Computed values

Ga2S2Se in Cm by HSE06 → mean separation ⟨d⟩ between sulfur and its 2 closest neighbors 2.297 Å, mean separation ⟨d⟩ between selenium and its 2 closest neighbors 2.379 Å